When Sc5Se2S6 (P4332, no. 212) is calculated with r2SCAN+rVV10, the volume of the unit cell (Z = 4) is 1133 Å³ and the volume per atom is 21.79 Å³.
We ran rVV10 on TiCrO2Br2 (Pmm2, no. 25) and found that its conventional cell volume (Z = 1) is 110.1 Å³ and its volume per atom is 18.35 Å³.
We ran PBE on CuScSi2O6 (C2/c, no. 15) and found that its volume of the unit cell (40 atoms) is 575.7 Å³ and its volume per atom is 14.39 Å³.
When LaPd3B (Pm-3m) is calculated with PBE, the conventional cell volume (Z = 1) is 86.06 Å³ and the volume per atom is 17.21 Å³.
When cubic V4GaSe8 is calculated with r2SCAN, the unit cell volume (52 atoms) is 1062 Å³.
When ZrZnAl2 (P4/mmm, no. 123) is calculated with r2SCAN, the conventional cell volume is 66.86 Å³ and the number of formula units Z is 1.
We ran r2SCAN on ZrV3Co2 (Fmm2, no. 42) and found that its unit cell volume is 331.4 Å³ and its number of atoms in the cell is 24.
We ran PBEsol on Ti4Pt5Pd (P4/mmm, no. 123) and found that its conventional cell volume is 149.2 Å³ and its number of atoms in the cell is 10.
We ran r2SCAN on HfTiNi2Ge2 (Cm) and found that its unit cell volume is 187.0 Å³ and its number of formula units Z is 2.
When K3Nd(C2O4)3·3H2O (P-1, no. 2) is calculated with r2SCAN+rVV10, the unit cell volume (Z = 2) is 738.4 Å³.
When WRhPtNi (I-4m2) is calculated with optB86b-vdW, the volume of the unit cell (8 atoms) is 110.0 Å³ and the volume per atom is 13.75 Å³.
We ran r2SCAN on EuGaSi (P-6m2, no. 187) and found that its volume of the unit cell (3 atoms) is 66.15 Å³.
We ran optB86b-vdW on FeSi-type PdGa and found that its unit-cell volume (Z = 4) is 119.4 Å³.
We ran r2SCAN on Cd2Be3Te5 (I-4m2) and found that its unit cell volume (20 atoms) is 546.1 Å³.
We ran MACE-MPA-0 (machine-learned potential) on LaGa5Al2O12 (R3, no. 146) and found that its cell volume V (hexagonal axes) is 625.7 Å³ and its number of atoms in the cell is 60.
We ran GAM on Lu2AsSb (R-3m) and found that its cell volume (hexagonal axes) is 319.6 Å³ and its number of atoms in the cell is 12.